formula & method & result \\
\hline
atom of cadmium dislodged from its site in an AlP lattice held at +1.5% strain & PBEsol Born-Oppenheimer dynamics & threshold displacement energy 6.21 eV \\
atom of thallium dislodged from its site in a GaAs lattice held at +2% strain & VASP (LDA) & threshold displacement energy 10.7 eV; electron threshold energy for knock-on displacement 620 keV; Frenkel pair energy 4.93 eV; pair relaxation volume 0.199 Å³ \\